Calculations on Y5Al3C4 (space group P4/mbm, #127) with DFT-r2SCAN yield a unit cell volume of 417.8 Å³, a number of formula units Z of 2 and a volume per atom of 17.41 Å³. Calculations on Ca2MnGaO5 (space group Ima2, #46) with r2SCAN+U yield a unit-cell volume of 441.4 Å³, a number of atoms in the cell of 36 and a volume per atom of 12.26 Å³. With DFT-r2SCAN, we obtain for W3Ir (space group Pm-3n) a volume of the conventional unit cell (Z = 2) of 124.8 Å³ and a volume per atom of 15.61 Å³. Calculations on NbPbS2 (space group P6_3/mmc, #194) with AM05 yield a conventional cell volume of 172.1 Å³ and a number of formula units Z of 2. Calculations on MgSnS2 (space group P4mm, #99) with rev-vdW-DF2 yield a unit cell volume (4 atoms) of 97.78 Å³. With DFT-r2SCAN, we obtain for TbCo2Si2 (space group I4/mmm) a unit cell volume (Z = 2) of 144.7 Å³. With DFT-r2SCAN, we obtain for Mn6FeGaO2 (space group Fm-3m, #225) a unit cell volume (40 atoms) of 514.8 Å³ and a volume per atom of 12.87 Å³. Calculations on wurtzite MgSe (space group P6_3mc, #186) with DFT (LDA) yield a volume of the unit cell (4 atoms) of 103.4 Å³. Calculations on WRhCo2 (space group P4/mmm, #123) with DFT-PBE yield a cell volume of 50.41 Å³ and a number of formula units Z of 1. With DFT-r2SCAN, we obtain for CsCu2VS4 (space group Ama2, #40) a cell volume V (32 atoms) of 775.1 Å³. With DFT-PBEsol, we obtain for Ni2B (space group I4/mcm, #140) a unit cell volume (Z = 4) of 102.0 Å³. Calculations on Sc5Pb3 (space group P6_3/mcm, #193) with DFT-PBE yield a cell volume V of 393.4 Å³, a number of atoms in the cell of 16 and a volume per atom of 24.59 Å³.